Simulation summary

Crystal & Symmetry & Method & Remark & Result \\
\hline
SnInK & F$\bar{4}$3m & PBE & - & conventional cell volume (Z = 4) 425.0 Å³; volume per atom 35.42 Å³ \\
AgLi$_3$Ge & R$\bar{3}$m & r²SCAN+rVV10 & - & conventional cell volume (hexagonal axes, 30 atoms) 456.6 Å³ \\
Zr2TiGeO8 & Cm & PET-OMAD-S (machine-learned potential) & - & conventional cell volume (Z = 2) 313.7 Å³ \\
BaSrZrSnO6 & F-43m & PBEsol & - & conventional cell volume 561.2 Å³; number of atoms in the cell 40; volume per atom 14.03 Å³ \\
Ni$_2$CoY$_3$ & P4/mmm & r2SCAN & - & conventional cell volume (6 atoms) 115.5 Å³ \\
AgPdSr$_2$ & P4/mmm & PBEsol & - & conventional cell volume (Z = 1) 106.0 Å³ \\
La2CoNiC & P4/mmm & r2SCAN & - & conventional cell volume 100.0 Å³; number of atoms in the cell 5 \\
1T-PtTe$_2$ & - & PET-MAD-S 1.6 (machine-learned potential) & doubtful: it relaxed to a cell whose proportions differ from the given one's by over 8% & conventional cell volume (3 atoms) 79.61 Å³ \\
ordered Na$_{0.5}$Li$_{0.5}$InCl$_2$ & P1 & r²SCAN+rVV10 & - & conventional cell volume 205.7 Å³; number of atoms in the cell 8 \\
ZnBaO$_2$ & P3$_1$21 & r2SCAN & - & conventional cell volume (12 atoms) 201.5 Å³ \\
monoclinic MnNaO$_2$ & - & PET-OMat-S (machine-learned potential) & not the ground state & conventional cell volume (Z = 2) 90.70 Å³ \\
Rh$_5$LaCaAs$_2$ & P4/mmm & r2SCAN & - & conventional cell volume (9 atoms) 160.4 Å³ \\